Computed values

Compound  Symmetry  Theory  Unit cell volume [Å³]  Number of atoms in the cell
K₃AlAs₂  No. 2  r2SCAN+rVV10  1481  48
Li₄SiGeS₆  No. 8  DFT-PBEsol  465.1  24